DFT results

K2MgGeSe2S2 (space group C2) was studied in DFT-PBEsol, where its electron band mass equals 0.58 m_e.
CaAg2SiS4 (space group I222) was studied in DFT-r2SCAN, where its electron band mass equals 0.29 m_e.
Within DFT-PBEsol, the sodium lutetium ruthenium hydride NaLuRuH6 (space group F-43m) is found to have an electron band mass of 0.62 m_e.
Within HLE17, BiTlF6 (space group Fm-3m) (+2.4% uniaxial strain along [001]) is found to have an electron band mass of 0.51 m_e.
Within vdW-DF-C09, the tantalum molybdenum rhenium selenide TaMoReSe6 (space group Cm) is found to have an electron band mass of 0.99 m_e.
BaPb2Se3 (space group Immm) was studied in r2SCAN+rVV10, where its electron band mass equals 0.24 m_e.
the mercury cadmium telluride HgCdTe2 (space group Pnma) was studied in r2SCAN+rVV10, where its electron band mass equals 0.16 m_e.
the magnesium tantalum iridium antimonide MgTa2Ir3Sb3 (space group Cc) was studied in DFT-r2SCAN, where its electron band mass equals 0.64 m_e.
Within MS1, the zinc nitride ZnN6 (space group C2) (remark: doubtful) is found to have an electron band mass of 1.46 m_e.
Within r2SCAN+rVV10, Br3I4Ta3Te (space group P3m1) is found to have an electron band mass of 2.00 m_e.
Ca2GaAlO5 (space group Cmc21) was studied in DFT-r2SCAN, where its electron band mass equals 0.40 m_e.
the potassium sodium gallium bromide KNaGa2Br8 (space group R-3) was studied in r2SCAN+rVV10, where its electron band mass equals 0.48 m_e.
Within DFT-HSE06, BaCa4Se2Te3 (space group Cm) ((010) plane strained biaxially by -1.2%) (remark: doubtful) is found to have an electron band mass of 0.37 m_e.
PbRb2S3SeTh (space group Pm) was studied in DFT-HSE06, where its electron band mass equals 0.72 m_e.
the calcium tin lead telluride Ca4SnPbTe6 (space group C2/m) was studied in DFT-PBEsol (remark: doubtful), where its electron band mass equals 0.14 m_e.
the potassium scandium chromium oxide K2ScCrO4 (space group P2/m) was studied in r2SCAN+U, where its electron band mass equals 2.20 m_e.
Within DFT (LDA), chlorine (space group Pbca) (under an applied pressure of 4 GPa) is found to have an electron band mass of 0.71 m_e.
Within r2SCAN+U, Pb4MnSb3O13 (space group Cm) is found to have an electron band mass of 0.32 m_e.
Zr3Si2GeN8 (space group Cm) (at 10 GPa) was studied in DFT-HSE06, where its electron band mass equals 0.30 m_e.
As3ScSe4Te2 (space group Cm) was studied in rev-vdW-DF2, where its electron band mass equals 0.26 m_e.
Within HLE17, MgCd2BeTe4 (space group Pm) is found to have an electron band mass of 0.17 m_e.
Within r2SCAN+D3(BJ), FGeH6N (space group R3m) is found to have an electron band mass of 0.59 m_e.
Within DFT-PBEsol, the cadmium copper indium sulfide Cd2CuInS4 (space group I-42m) (remark: doubtful: the gap is so narrow that the bands may be inverted) is found to have an electron band mass of 0.05 m_e.
Within DFT-r2SCAN, Ba2CeBe2P4 (space group C2/m) is found to have an electron band mass of 9.60 m_e.